orthorhombic CoFeO₅P (Pnma) by r2SCAN+U → isochoric heat capacity C_V at T = 50 K 16.8 J/(mol K), isochoric heat capacity C_V at T = 100 K 53.6 J/(mol K), isochoric heat capacity C_V at T = 200 K 107.2 J/(mol K), isochoric heat capacity C_V at T = 298 K 137.6 J/(mol K), isochoric heat capacity C_V at T = 600 K 176.8 J/(mol K), isochoric heat capacity C_V at T = 1000 K 190.4 J/(mol K)
orthorhombic WPO₅ (P2₁2₁2₁) by r2SCAN+U → isochoric heat capacity C_V at T = 50 K 16.8 J/(mol K), isochoric heat capacity C_V at T = 100 K 45.5 J/(mol K), isochoric heat capacity C_V at T = 200 K 89.6 J/(mol K), isochoric heat capacity C_V at T = 298 K 116.2 J/(mol K), isochoric heat capacity C_V at T = 600 K 151.9 J/(mol K), isochoric heat capacity C_V at T = 1000 K 165.2 J/(mol K)
rhombohedral ordered Ba₀.₅Sr₀.₅Te₀.₅Se₀.₅ (R3m) by r2SCAN+rVV10 → isochoric heat capacity C_V at T = 50 K 27.0 J/(mol K), isochoric heat capacity C_V at T = 100 K 42.0 J/(mol K), isochoric heat capacity C_V at T = 200 K 47.6 J/(mol K), isochoric heat capacity C_V at T = 298 K 48.8 J/(mol K), isochoric heat capacity C_V at T = 600 K 49.6 J/(mol K), isochoric heat capacity C_V at T = 1000 K 49.8 J/(mol K)
hexagonal Ca₃Sr₃As₄P₂ (P-62m) by r2SCAN+rVV10 → isochoric heat capacity C_V at T = 50 K 91 J/(mol K), isochoric heat capacity C_V at T = 100 K 198 J/(mol K), isochoric heat capacity C_V at T = 200 K 266 J/(mol K), isochoric heat capacity C_V at T = 298 K 283 J/(mol K), isochoric heat capacity C_V at T = 600 K 295 J/(mol K), isochoric heat capacity C_V at T = 1000 K 298 J/(mol K)